La2Rh4PdSn3 (P-4m2)
functional: DFT (r2SCAN)
ρ × λ (worst axis): 52.3 ×10⁻¹⁶ Ω m²

Y9Mg3C2 (P-3m1)
functional: DFT (r2SCAN)
ρ × λ (worst axis): 41.1 ×10⁻¹⁶ Ω m²
charge-current spin polarization Pj: -21 %

Ba2Pt6GeB (R-3m)
functional: DFT (r2SCAN)
ρ × λ (worst axis): 102 ×10⁻¹⁶ Ω m²

ZrRh2Al5 (I4/mmm)
functional: DFT (r2SCAN)
ρ × λ (worst axis): 31.7 ×10⁻¹⁶ Ω m²

Y2Cu6Al (P-3m1)
functional: DFT (r2SCAN)
ρ × λ (worst axis): 16.2 ×10⁻¹⁶ Ω m²

NiPt (P2/m)
functional: DFT (r2SCAN)
ρ × λ (worst axis): 35.8 ×10⁻¹⁶ Ω m²

Sc6Mg5Ag (Cmmm)
functional: DFT (r2SCAN)
ρ × λ (worst axis): 23.8 ×10⁻¹⁶ Ω m²

Ba2Zn3GaGe4 (P-4m2)
functional: DFT (r2SCAN)
ρ × λ (worst axis): 251 ×10⁻¹⁶ Ω m²

Sr2MgCu4Ge3 (P-4m2)
functional: DFT (r2SCAN)
ρ × λ (worst axis): 18.8 ×10⁻¹⁶ Ω m²

Ca2Ni3PtGe4 (P-4m2)
functional: DFT (r2SCAN)
ρ × λ (worst axis): 47.4 ×10⁻¹⁶ Ω m²
charge-current spin polarization Pj: 14 %

V6Mo5Al (Immm)
functional: DFT (r2SCAN)
ρ × λ (worst axis): 12.7 ×10⁻¹⁶ Ω m²

NiRh6Pd (C2/m)
functional: DFT (r2SCAN)
ρ × λ (worst axis): 7.36 ×10⁻¹⁶ Ω m²
charge-current spin polarization Pj: -34 %

Hf3ZrPt2 (P4mm)
functional: DFT (r2SCAN)
ρ × λ (worst axis): 15.9 ×10⁻¹⁶ Ω m²

YCu2Sn2 (P4/nmm)
functional: DFT (r2SCAN)
ρ × λ (worst axis): 20.6 ×10⁻¹⁶ Ω m²

Ca2NiGa2 (C2/m)
functional: DFT (r2SCAN)
ρ × λ (worst axis): 44.7 ×10⁻¹⁶ Ω m²

Ca3Ni4P4 (Immm)
functional: DFT (r2SCAN)
ρ × λ (worst axis): 20.6 ×10⁻¹⁶ Ω m²

Sc2Ni2Al (C2/c)
functional: DFT (r2SCAN)
ρ × λ (worst axis): 24.7 ×10⁻¹⁶ Ω m²

Na2CePaS4 (P2/m)
functional: DFT (r2SCAN)
ρ × λ (worst axis): 173 ×10⁻¹⁶ Ω m²

Zr3IrAu2Al3 (P-62m)
functional: DFT (r2SCAN)
ρ × λ (worst axis): 53.5 ×10⁻¹⁶ Ω m²

BaPt2In2 (P4/nmm)
functional: DFT (r2SCAN)
ρ × λ (worst axis): 40.9 ×10⁻¹⁶ Ω m²

Ta6Rh5Pt (Immm)
functional: DFT (r2SCAN)
ρ × λ (worst axis): 7.86 ×10⁻¹⁶ Ω m²

Li6HgSn (R-3m)
functional: DFT (r2SCAN)
ρ × λ (worst axis): 19.3 ×10⁻¹⁶ Ω m²

ThTcAsN (P4/nmm)
functional: DFT (r2SCAN)
ρ × λ (worst axis): 943 ×10⁻¹⁶ Ω m²
charge-current spin polarization Pj: -6 %

ZrReSi (P-62m)
functional: DFT (r2SCAN)
ρ × λ (worst axis): 63.2 ×10⁻¹⁶ Ω m²

CaAu2Zn3 (C2/m)
functional: DFT (r2SCAN)
ρ × λ (worst axis): 29.9 ×10⁻¹⁶ Ω m²

Sr3ScSn2O9 (P-3m1)
functional: DFT (r2SCAN)
ρ × λ (worst axis): 49.3 ×10⁻¹⁶ Ω m²
charge-current spin polarization Pj: -97 %

Zr3SnC (Cmcm)
functional: DFT (r2SCAN)
ρ × λ (worst axis): 35.4 ×10⁻¹⁶ Ω m²

CrNi9Zn2 (P4/mmm)
functional: DFT (r2SCAN)
ρ × λ (worst axis): 25.7 ×10⁻¹⁶ Ω m²
charge-current spin polarization Pj: 23 %

Sr3Al3Ge2 (Cmcm)
functional: DFT (r2SCAN)
ρ × λ (worst axis): 94.7 ×10⁻¹⁶ Ω m²

Ba6MgAl2 (Immm)
functional: DFT (r2SCAN)
ρ × λ (worst axis): 85.5 ×10⁻¹⁶ Ω m²
charge-current spin polarization Pj: -14 %

Pd5Zn2Sb (Fmm2)
functional: DFT (r2SCAN)
ρ × λ (worst axis): 24.4 ×10⁻¹⁶ Ω m²

TiNbMnFe (P4mm)
functional: DFT (r2SCAN)
ρ × λ (worst axis): 31.2 ×10⁻¹⁶ Ω m²